DFT results

formula  space group  system  method  remark  result
ordered Mg0.75Zn0.25Se  R-3m  -  mBEEF  -  mean atomic volume 20.0 A^3/atom
Hf5Ag  P4/mmm  -  TM  -  DOS near E_F (about ±0.2 eV) 1.032 states/eV per atom
HfLa2NiS5  Cmc21  -  DFT-r2SCAN  -  mean net atomic charge of La from Bader analysis 1.86 e; mean net atomic charge of Ni from Bader analysis 0.25 e; mean net atomic charge of Hf from Bader analysis 2.06 e; mean net atomic charge of S from Bader analysis -1.21 e
C2N4OY2  C2/c  at 300 K  DFT-r2SCAN  -  median mean free path of heat carriers 29 nm; median phonon group velocity (heat-carrying modes) 3.4 km/s; median relaxation time τ of the heat carriers 7.0 ps
PdSiSe3  C2/m  -  DFT-r2SCAN  -  ρ 4.82 g/cm^3; ΔE vs. competing phases -5 meV atom⁻¹; crystal binding energy relative to isolated atoms 3.75 eV atom⁻¹
Br5ClCs2Pa  I4mm  -  r2SCAN+rVV10  -  energy separation between the spin-up and spin-down valence band maxima 2.41 eV; energy separation between the spin-up and spin-down conduction band minima 0.48 eV
film of zinc aluminum telluride (100) on molybdenum diselenide (0001)  -  -  r2SCAN+rVV10  -  separation work 0.16 J/m²; minimum interfacial distance 3.62 Å; interfacial dipole shift -0.09 eV
Au3O6Sc  P-1  F at the O position, site 2i at 0.24 0.69 0.15  r2SCAN with HSE06 band edges  further charges may be stable  number of unpaired spins in charge state +1 0.00; number of unpaired spins in charge state 0 1
Y4AlS3  Cmmm  -  DFT-r2SCAN  -  Y 4d PDOS at E_F (states/eV/Y atom) 0.54; Al 3p PDOS at E_F (states/eV/Al atom) 0.37; S 3p PDOS at E_F (states/eV/S atom) 0.069
H8LaMg2Mn  P-3m1  -  DFT-r2SCAN  -  convex hull distance ΔE_hull 0.0 meV atom⁻¹; crystal binding energy relative to isolated atoms 2.87 eV atom⁻¹; ρ 3.77 g/cm^3
BrGeP  P63mc  at 3 GPa  rev-vdW-DF2  without LO-TO splitting  top zone-centre optical mode 346 cm⁻¹
PdV8  I4/mmm  at 3 GPa  DFT-PBEsol  -  min. optical phonon freq. at Γ (imag. as negative) 149.3 cm⁻¹
AuCu3Mg2  R-3m  -  SevenNet-0 (machine-learned potential)  -  Hill-averaged shear modulus G_H 31.14 GPa; VRH Young's modulus 84.66 GPa; single-crystal elastic constant C11 141.7 GPa; single-crystal elastic constant C12 73.96 GPa; single-crystal elastic constant C13 78.01 GPa; single-crystal elastic constant C33 161.5 GPa
AgLa3Se7Si  P63  at 300 K  DFT-r2SCAN  -  cubic anharmonic force as a percentage of the harmonic force at classical thermal displacements 18; four-phonon scattering as a percentage of all scattering of heat-carrying phonons 8; percentage of κ_lat carried by phonon coherences 13
Ruddlesden–Popper O7Sr3Ti2  -  +0.75% shear strain between [100] and [001]  rigid-ion Morse (force field)  -  total energy per atom referenced to zero strain 0.147 meV atom⁻¹; shear stress σ_s 0.487 GPa
Sc2SeS2  Immm  Mg on Sc's site  DD-RSH-CAM  further charges may be stable  E(+/-) - E_VBM 0.29 eV; E_CBM - E(+/-) 2.17 eV